Computed values

- Tl2MnCoBr6 in No. 164: PBE (remark: another spin order may be lower) net magnetic moment 7.84 μB/formula unit
- NaPa3O8 in No. 12: optB86b-vdW magnetic moment 0.00 μB per formula unit
- Fe5NiO8 in No. 166: PBE (remark: not the ground state; doubtful) total spin moment per formula unit 22.83 μB
- MnNi5 in P-6m2: LDA (remark: another spin order may be lower) total spin moment 2.32 μB per formula unit
- BaHCl in P4/nmm: vdW-DF-cx net magnetic moment 0.00 μB/formula unit
- C14 HfMn2 in No. 194: optB88-vdW net moment 1.10 μB/formula unit
- Co2CrS4 in No. 111: optPBE-vdW (remark: another spin order may be lower) net moment 1.84 μB/formula unit
- PbRuTeO6 in No. 149: r2SCAN (remark: other calculations of this phase find no net moment) net moment per formula unit 2.00 μB
- Sr3Se8 in No. 14: r2SCAN+rVV10 magnetic moment 0.00 μB/formula unit
- Ni7Sb2 in No. 12: r2SCAN magnetic moment 0.00 μB per formula unit
- Sr4GeN4 in No. 15: r2SCANh total magnetic moment 0.00 μB per formula unit
- Pd2CoSn in No. 216: HISS (remark: another spin order may be lower) net magnetic moment 1.89 μB per formula unit
- MnInO(AsO4) in Pnma: r2SCAN+U+rVV10 total spin moment 0.00 μB/formula unit
- Co3RuNi4Si4 in No. 8: PBEsol (remark: another spin order may be lower) net magnetic moment 0.67 μB per formula unit
- Mo3Bi2 in No. 139: r2SCAN net moment m per formula unit 0.00 μ_B
- LaY2Ir9 in No. 166: r2SCAN magnetic moment per formula unit 0.00 μB